a-O0.5556Na0.2222Si0.2222, silicon-site cerium by DFT-HSE06 (remark: this method missed its lab check; a learned potential made the glass; HSE06 spreads holes too much in silica; only 3 of 6 sites gave a value) → standard deviation over sites of the vertical level above valence band (charge +1 to 0) 0.57 eV
Sr2GaRuO6 (No. 225) by DFT-r2SCAN → quadrupole coupling size (Ga) 0.048 MHz, highest NQR line (Ga) 0.024 MHz, field gradient Vzz (Ru) -0.145 ×10²¹ V/m², field gradient's asymmetry (Ru) 0.00, quadrupole coupling size (Ru) 1.61 MHz, highest NQR line (Ru) 0.483 MHz
PtSnTe (P213), (110) surface, ending in half a plane of Te over Pt2SnTe, from the bulk band edges by DFT-r2SCAN → surface ionization energy 5.0 eV
AlF3(01−12)–Os(0001) interface by r2SCAN+rVV10 → spacing 2.14 Å